Calculated properties

SrRu2Sn2 (I4/mmm) by MS2 => DOS near EF (about ±0.2 eV) 0.443 states/eV per atom
LaRuIn4 (Cmcm) by r2SCAN => atomic volume 24 Å^3/atom